YScCr2Si2C in Cm by DFT-r2SCAN => EFG tensor eigenvalue V_zz for C -3.03 ×10²¹ V/m², EFG asymmetry parameter η at the C site 0.50
GaAlO3 in R32 by DFT-r2SCAN => EFG tensor eigenvalue V_zz for Ga 2.76 ×10²¹ V/m², EFG asymmetry parameter η at the Ga site 0.00, Ga quadrupolar coupling magnitude 11.4 MHz, position of the highest-frequency peak in the gallium NQR spectrum 5.70 MHz, EFG tensor eigenvalue V_zz for Al 0.53 ×10²¹ V/m², EFG asymmetry parameter η at the Al site 0.00